DFT results

At the r²SCAN+U level, Mn2O3F (space group C2) shows a per-atom electron population of the occupied Mn(3d) states of 4.8, a manganese 3d band centre (filled states only, Fermi level at zero) of -4.69 eV, a per-atom electron population of the occupied O(2p) states of 5.0, an oxygen 2p band centre (filled states only, Fermi level at zero) of -3.95 eV, a per-atom electron population of the occupied F(2p) states of 5.6 and a fluorine 2p band centre (filled states only, Fermi level at zero) of -5.89 eV.
According to HSE06+D3, monoclinic HfSn2S2Se4 (space group Cm, no. 8) (under uniaxial strain of +2.4% in the [010] direction) has a distance from Sn to its farthest first-shell neighbor of 2.725 Å and a mean transverse normal strain of -0.577 %.